- Os₂Sc in P6₃/mmc, hexagonal: r²SCAN cell volume V (12 atoms) 198.1 Å³, volume per atom 16.51 Å³